Calculated properties

SiGeF8 (C2/m) was studied in PBE+D3 (remark: doubtful: it relaxed to a cell whose proportions differ from the given one's by over 8%), where its conventional cell volume equals 258.2 Å³, its number of formula units Z equals 2 and its volume per atom equals 12.91 Å³.
Within r²SCAN+rVV10, ZrNiCuSi2 (I-4m2) is found to have a conventional cell volume (Z = 2) of 137.6 Å³.